Simulation summary

When B2 IrAl ((110) biaxial strain, ε∥ = +2.25%, ε⊥ = 0) is calculated with HSE06 hybrid DFT, the lowest zone-centre optic mode frequency (negative when imaginary) is 243.5 1/cm.

We ran r2SCAN meta-GGA on CoNi2Ir in I-4m2 and found that its net magnetization is 1.12 Bohr magnetons per atom.

We ran vdW-DF-cx on Ba2La2Cu2S4TeSe in Amm2 (remark: doubtful: it includes the strain energy of another functional's geometry) and found that its enthalpy of mixing ΔH_mix from the Cmcm end members BaLaCuS2Se and BaLaCuS2Te is 5.332 meV atom⁻¹.

We ran r2SCAN meta-GGA on TbCr4Al8 in I4/mmm and found that its maximum atomic-sphere spin moment excluding 4f moments is 2.90 μB and its energy of the most stable non-altermagnetic spin configuration with respect to the most stable altermagnetic one is -205 meV per magnetic atom.

When Ag2MgTiSe4 in I-4 is calculated with r2SCAN+rVV10 and r2SCAN (remark: signs depend on the cell's orientation), the d14 is 24.6 pC/N, the d15 is -7.2 pC/N, the d31 is -1.8 pC/N and the d36 is 13.8 pC/N.

When an Al_Be center in Cd3BeTe4 in I-42m (in the growth limit that most favours this defect) is calculated with r2SCAN+rVV10 with HSE06 band edges, the E_form at the VBM (q = +1) is -1.04 eV, the E_form at the VBM (q = 0) is 1.01 eV and the E_form at the VBM (q = -1) is 3.29 eV.

When conduction electrons in fergusonite HoNbO4 is calculated with r2SCAN with spin–orbit coupling, the (S²σ/τ)_max at T = 300 K is 18 ×10¹⁰ W/(m K² s), the (S²σ/τ)_max at T = 600 K is 36 ×10¹⁰ W/(m K² s) and the (S²σ/τ)_max at T = 900 K is 41 ×10¹⁰ W/(m K² s).

When FrCo3O6 in C2/m is calculated with r2SCAN+U, the heat of formation is -1.22 eV atom⁻¹.

When a Pt_i center in Li2PtH6 in Fm-3m is calculated with r2SCAN with HSE06 band edges (remark: further charges may be stable), the (+1/0) CTL above the VBM is 2.51 eV, the (+1/0) CTL below the CBM is 1.39 eV, the (0/-1) CTL above the VBM is 3.66 eV, the (0/-1) CTL below the CBM is 0.24 eV, the (-1/-2) CTL above the VBM is 3.68 eV and the (-1/-2) CTL below the CBM is 0.22 eV.

We ran PET-OMAD-S (machine-learned potential) on La3LuS4TeSe in P1 and found that its heat of formation is -1.84 eV atom⁻¹.

When a Si_Al center in sodalite-type Ca4Al6O13 is calculated with HSE06 hybrid DFT, the (+1/0) CTL above the VBM is 5.40 eV and the (+1/0) CTL below the CBM is 0.16 eV.

When BaGeO3 in C2/c is calculated with r2SCAN meta-GGA, the effective electron mass at 20° to the ab-plane normal is 0.46 m_e and the me* perpendicular to that axis is 0.44 m_e.